formula & symmetry & theory & unit cell volume [Å³] & number of atoms in the cell \\
\hline
monoclinic Zr₃Cd₂O₈ & C2/m & GGA-PBEsol & 365.8 & 26 \\
tetragonal Ni₃Ti₅ & P4/mmm & SevenNet-0 (machine-learned potential) & 113.1 & 8 \\